Simulation summary

According to HSE06+D3, C6H11NO5 in P1, no. 1 (at p = 2 GPa) has a longest N bond length in the first coordination shell of 1.051 Å and a relative volume change of -6.688 %.